Simulation summary

triclinic W₂U₁₁Li₈Na₂O₄₄ [P1̄] was studied in r²SCAN shifted to the HSE06 gap, where its refractive index n at 28° from [100] (λ = 589 nm) equals 2.08, its n(589 nm) at 58° from the b axis equals 2.12 and its n(589 nm) at 32° from the b axis equals 2.13. Within r²SCAN shifted to the HSE06 gap, NaAlCr2O8 [C2/m] is found to have a refractive index n at 20° from [100] (λ = 589 nm) of 2.11, an index of refraction along b at a wavelength of 589 nm of 2.16 and a refractive index (589 nm, 19° from c) of 2.18. Within r²SCAN+rVV10 shifted to the HSE06 gap, monoclinic BiTbCl₆ [C2] is found to have a n(589 nm, E ⊥ ab) of 1.92, an index of refraction along a at a wavelength of 589 nm of 1.98 and an index of refraction along b at a wavelength of 589 nm of 1.99. monoclinic RuRaCl₆ [C2/c] was studied in r²SCAN+rVV10 shifted to the HSE06 gap, where its refractive index (589 nm, 12° from c) equals 2.07, its index of refraction along b at a wavelength of 589 nm equals 2.11 and its refractive index n at 15° from [100] (λ = 589 nm) equals 2.27. orthorhombic NaAuBr₄·2H₂O [Pnma] was studied in r²SCAN+rVV10 shifted to the HSE06 gap, where its index of refraction along a at a wavelength of 589 nm equals 2.85, its index of refraction along b at a wavelength of 589 nm equals 1.75 and its refractive index for 589 nm light polarised parallel to the c-axis equals 2.73. CsCuMnBr6 [P1] was studied in r²SCAN+U+rVV10 shifted to the HSE06 gap, where its n(589 nm) at 20° from the b axis equals 2.06, its refractive index (589 nm, 50° from c) equals 2.75 and its refractive index (589 nm, 44° from c) equals 2.66. LiZnAsS4 [I-4] was studied in r²SCAN shifted to the HSE06 gap, where its ordinary index n_o at 589 nm (E ⊥ c) equals 2.35 and its refractive index for 589 nm light polarised parallel to the c-axis equals 2.28. orthorhombic NpCuNaTe₃ [Cmcm] was studied in r²SCAN+rVV10 shifted to the HSE06 gap, where its index of refraction along a at a wavelength of 589 nm equals 3.45, its index of refraction along b at a wavelength of 589 nm equals 2.97 and its refractive index for 589 nm light polarised parallel to the c-axis equals 3.01. Within r²SCAN+rVV10 shifted to the HSE06 gap, orthorhombic C₆H₂K₂N₂O₄ [Pnma] is found to have an index of refraction along a at a wavelength of 589 nm of 1.51, an index of refraction along b at a wavelength of 589 nm of 1.84 and a refractive index for 589 nm light polarised parallel to the c-axis of 1.85. Within r²SCAN shifted to the HSE06 gap, tetragonal ZnNaAs [P4/nmm] is found to have an ordinary index n_o at 589 nm (E ⊥ c) of 3.66 and a refractive index for 589 nm light polarised parallel to the c-axis of 3.40. K2TeI4Cl2 [C2/m] was studied in r²SCAN+rVV10 shifted to the HSE06 gap, where its index of refraction at 589 nm approximately perpendicular to the bc-plane equals 2.22, its refractive index (589 nm, 8° from c) equals 3.02 and its index of refraction along b at a wavelength of 589 nm equals 3.17. Within r²SCAN+rVV10 shifted to the HSE06 gap, tetragonal Hg₂Mg₃Se₅ [I4̄m2] is found to have an ordinary index n_o at 589 nm (E ⊥ c) of 2.63 and a refractive index for 589 nm light polarised parallel to the c-axis of 2.76.